First-principles data

[HSE06] V₂Mg₂O₇ (P1̄), Hᵢ defect: PL FWHM (300 K, hole capture, initial charge 0) = 0.78 eV
[r²SCAN+rVV10 with HSE06 band edges] Mg₄TeSe₂S (P4̄m2), Tm_Mg defect, at (x, y, z) = (0, 0.5, 0.61), Wyckoff 2g (remark: further charges may be stable): PL FWHM (300 K, hole capture, initial charge 0) = 0.53 eV
[r²SCAN with HSE06 band edges] BaAl₂P₄O₁₄ (P1̄), C_O defect, atomic position 2i: 0.23, 0.64, 0.98: full width at half maximum of the emission band at room temperature for electron capture at charge +1 = 0.90 eV
[r²SCAN with HSE06 band edges] Bi₆HfO₁₆P₂ (C2), N_O defect, 2b position, fractional coordinates 0, 0.76, 0.5 (remark: further charges may be stable): full width at half maximum of the emission band at room temperature for electron capture at charge 0 = 0.53 eV
[r²SCAN with HSE06 band edges] Nb₇TaLi₈O₂₄ (R3), Vac_O defect, 9b position, fractional coordinates 0.02, 0.67, 0.22 (remark: further charges may be stable): PL FWHM (300 K, hole capture, initial charge +1) = 0.50 eV
[r²SCAN with HSE06 band edges] VGaO₄ (Cmcm), Cl_O defect, at (0, 0.24, 0.03), Wyckoff 8f (remark: further charges may be stable): PL FWHM (300 K, hole capture, initial charge 0) = 0.64 eV
[HSE06] litharge (PbO), N_O defect (remark: further charges may be stable): full width at half maximum of the emission band at room temperature for electron capture at charge 0 = 0.35 eV
[r²SCAN with HSE06 band edges] ScY₃O₆ (Ia3̄), Scᵢ defect: PL FWHM (300 K, hole capture, initial charge +2) = 0.60 eV
[r²SCAN with HSE06 band edges] ErNaO₂ (C2/c), Na_Er defect, site multiplicity 4, Wyckoff letter e, coordinates 0 0.31 0.25 (remark: further charges may be stable): full width at half maximum of the emission band at room temperature for electron capture at charge -1 = 0.65 eV
[HSE06] 2H-MoTe2 (P63/mmc), F on Te's site: full width at half maximum of the emission band at room temperature for electron capture at charge +1 = 0.30 eV
[r²SCAN with HSE06 band edges] Au₂BaO₄ (I4₁/a), F_O defect (remark: further charges may be stable): PL FWHM (300 K, hole capture, initial charge 0) = 0.49 eV
[r²SCAN with HSE06 band edges] BaSr2O3 (P-3m1), N on O's site, site 2d at 1/3 2/3 0.82 (remark: further charges may be stable): PL FWHM (300 K, hole capture, initial charge -1) = 0.52 eV
[r²SCAN with HSE06 band edges] beta-Mo₂HfO₈, Mo_Hf defect (remark: further charges may be stable): PL FWHM (300 K, hole capture, initial charge +1) = 0.59 eV
[r²SCAN with HSE06 band edges] Na₂KBO₃ (Pmmn), Be_B defect (remark: further charges may be stable): full width at half maximum of the emission band at room temperature for electron capture at charge 0 = 0.76 eV
[HSE06] wurtzite ZnS, Zn_S defect: PL FWHM (300 K, hole capture, initial charge +1) = 0.45 eV
[r²SCAN with HSE06 band edges] BaCN₂ (R3̄c), Vac_Ba defect (remark: further charges may be stable; By its imaginary polar vibration the perfect crystal would distort at 0 K, and these numbers are for the undistorted form): full width at half maximum of the emission band at room temperature for electron capture at charge -1 = 0.55 eV